DFT results

We ran HSE06 hybrid DFT on a complex of an Al substitutional on Zr and a Ta substitutional on Hf in ZrHfO4 (No. 7) (modeled as an ordered alloy) (remark: the host may rearrange around Al_Zr–Ta_Hf(+2); the host may rearrange around Al_Zr(+1)) and found that its binding energy (positive if they attract) (Fermi level at the host's own trapped hole's level) is 0.10 eV.
We ran r2SCAN meta-GGA on AgCaPO4 (No. 63) and found that its electron mass (along c) is 0.36 m_e, its electron mass (along b) is 0.47 m_e and its electron mass (along a) is 0.54 m_e.